compound  symmetry  case  method  remark  result
triclinic AuIn7O24Y8  P-1, No. 2  -  r2SCANh  -  calculated bandgap energy 2.7 eV
monoclinic Cu2HgO4Sn2  P2/m, No. 10  -  r2SCAN+rVV10  -  E_form -0.7 eV/atom
orthorhombic BrGeH3  Cmc21, No. 36  -  HSE06+D3  -  V/N 19 A^3/atom
trigonal CSe2TaV  P3m1, No. 156  -  rev-vdW-DF2  -  V/N 16 A^3/atom
monoclinic HfO2  -  C-Cu pair (C_O–Cu_i)  HSE06  a level of C_O–Cu_i may be missing  metastable trap level E_t − E_v (3+/2+) 2.42 eV; metastable trap depth E_c − E_t (3+/2+) 3.27 eV; metastable trap level E_t − E_v (2+/1+) 2.76 eV; metastable trap depth E_c − E_t (2+/1+) 2.93 eV; metastable trap level E_t − E_v (1+/0) 2.27 eV; metastable trap depth E_c − E_t (1+/0) 3.42 eV
tetragonal LiMg2MnO4  I-4m2, No. 119  -  r2SCAN  -  Curie temperature 293 K; mean-field ordering temperature 587 K; T_CW 587 K; energy span of the magnon dispersion 160 meV
La3Rh2Al4  C2/m  -  r2SCAN  -  width of the hyperbolic region 0.00 eV; mean ε2 over 800–2500 nm (interband only, no Drude term) 40
hexagonal Er5Tl3  P63/mcm, No. 193  -  r2SCAN  -  E_form -0.4 eV/atom
monoclinic CaNiO6Ru  C2, No. 5  calculated at 300 K  r2SCAN+U  -  Λ_median of heat-carrying phonons 18 nm; v_median of heat-carrying phonons 3.2 km s⁻¹; median phonon lifetime (heat-carrying modes) 5.1 ps
hexagonal BaPd5  P6/mmm, No. 191  -  r2SCAN  -  one-dimensional r.m.s. amplitude of vibration of barium atoms at 298 K 0.105 Å; one-dimensional r.m.s. amplitude of vibration of palladium atoms at 298 K 0.095 Å
tetragonal MgNb5O8  P4/m, No. 83  -  r2SCAN  -  calculated bandgap energy 0.0 eV
orthorhombic Ge2O5Sr  Cmce, No. 64  -  HSE06  -  electronic part of the relative permittivity (ε_el) 3.48; refr. index 1.87; linear birefringence 0.072; sub-bandgap reflectance 0.091; high-frequency polarizability α_∞ 9.89 Å³ per formula unit